Computed values

Q: What does DFT (r2SCAN) give for scheelite-type silver(I) perrhenate (AgReO4)?
A: The isochoric heat capacity C_V at T = 50 K is 41.4 J/(mol K), the isochoric heat capacity C_V at T = 100 K is 69.6 J/(mol K), the isochoric heat capacity C_V at T = 200 K is 99.0 J/(mol K), the isochoric heat capacity C_V at T = 298 K is 114.6 J/(mol K), the isochoric heat capacity C_V at T = 600 K is 136.2 J/(mol K) and the isochoric heat capacity C_V at T = 1000 K is 144.6 J/(mol K).

Q: What does r²SCAN+rVV10 give for Sc4Bi3Te (Cmmm, No. 65)?
A: The energy above hull (E_hull) is 13 meV atom⁻¹, the atomization energy per atom is 4.36 eV atom⁻¹, the D(E_F) is 0.31 per eV per atom, the bare electronic specific heat coefficient γ is 5.92 mJ/(mol K²), the density is 7.36 g/cm^3 and the ΔE_f with SOC is -0.966 eV atom⁻¹.

Task: estimate the DFT (r2SCAN) result for YPt2Zn9 (I4_1/amd, No. 141).
Answer: energy above hull (E_hull) 22 meV atom⁻¹, atomization energy per atom 2.84 eV atom⁻¹, D(E_F) 0.43 per eV per atom, bare electronic specific heat coefficient γ 12.1 mJ/(mol K²), density 9.49 g/cm^3 and ΔE_f with SOC -0.437 eV atom⁻¹

Q: What does PBEsol+DMFT give for Rb2PdPtO4 (C2, No. 5) (Amm2-ordered)?
A: The Sommerfeld parameter γ is 30.488 mJ/(mol K²).

Q: What does r²SCAN+U give for CuRh2O4 (Fd-3m)?
A: The energy above hull (E_hull) is 36 meV atom⁻¹, the D(E_F) is 0.72 per eV per atom, the bare electronic specific heat coefficient γ is 11.90 mJ/(mol K²) and the density is 7.13 g/cm^3.

Task: estimate the DFT (r2SCAN) result for ZrIrBi (F-43m, No. 216).
Answer: lowest Γ-point phonon frequency excluding acoustic modes (imaginary reported as negative) 147.8 cm⁻¹, orientation-averaged linear thermal expansion coefficient α_L(300 K) 7.113 10⁻⁶/K, macroscopic Grüneisen parameter at 300 K 1.756, Cp (300 K) 72.60 J/(mol K) and entropy (298.15 K) 111.33 J/(mol K)

Q: What does DFT (r2SCAN) give for ordered NbW0.75Mo0.25 (Pmmm, No. 47)?
A: The energy above hull (E_hull) is 22 meV atom⁻¹, the atomization energy per atom is 6.96 eV atom⁻¹, the D(E_F) is 0.58 per eV per atom, the bare electronic specific heat coefficient γ is 2.72 mJ/(mol K²), the density is 12.61 g/cm^3 and the ΔE_f with SOC is -0.047 eV atom⁻¹.

Task: estimate the r²SCAN, harmonic result for Au4Cd (I4/m, No. 87).
Answer: r2SCAN vibrational entropy at 298 K 255.5 J/(mol K), maximum Γ-point phonon frequency ω_max (r²SCAN, no non-analytic term correction) 129 cm⁻¹, largest imaginary phonon frequency (r2SCAN, given as negative, 0 if none) 0 cm⁻¹, lowest Γ-point optical phonon frequency (r2SCAN, negative if imaginary) 60 cm⁻¹, ⟨ω_ph⟩ (r2SCAN) 81 cm⁻¹ and vibrational zero-point energy at the r²SCAN level 15.0 meV atom⁻¹

Q: What does r²SCAN+U give for Ba2CeSbO6 (C2/m, No. 12)?
A: The isochoric heat capacity C_V at T = 50 K is 57 J/(mol K), the isochoric heat capacity C_V at T = 100 K is 115 J/(mol K), the isochoric heat capacity C_V at T = 200 K is 178 J/(mol K), the isochoric heat capacity C_V at T = 298 K is 208 J/(mol K), the isochoric heat capacity C_V at T = 600 K is 237 J/(mol K) and the isochoric heat capacity C_V at T = 1000 K is 245 J/(mol K).

Task: estimate the PBEsol+DMFT result for a (001)-oriented slab of ZrMnGe (film thickness ~14 Å, plane indexed on the ordered lattice, Ti replacing the outermost Zr atoms).
Answer: Sommerfeld parameter γ 8.904 mJ/(mol K²)

Q: What does DFT (r2SCAN) give for NdMg2Cu9 (P6_3/mmc, No. 194)?
A: The energy above hull (E_hull) is 0.0 meV atom⁻¹, the D(E_F) is 0.37 per eV per atom, the bare electronic specific heat coefficient γ is 10.4 mJ/(mol K²) and the density is 7.29 g/cm^3.

Task: estimate the PBEsol+DMFT result for AlNiCu4 (P4/mmm).
Answer: Sommerfeld parameter γ 8.328 mJ/(mol K²)